compound, space group, functional, result
OsCl4, Cmmm, rev-vdW-DF2, cell volume V (Z = 2) 231.6 Å³
YPdPt₂Ge₂, "P3̄m1, trigonal", r2SCAN, unit cell volume (Z = 1) 106.0 Å³